When C4H8N2O2Se (P-1) is calculated with r2SCAN+D3(BJ)-ATM, the volume is 9.7 Å³ per atom. We ran r2SCAN meta-GGA on Ti2Ga2O7 (P21/c) and found that its volume is 12.5 Å³ per atom. When Pt5CrP (P4/mmm) (spins alternating (110) planes) is calculated with DFT (PBEsol), the volume is 14.8 Å³ per atom. When ordered SnSSe0.5Te0.5 (P3m1) is calculated with rVV10, the volume is 26.7 Å³ per atom.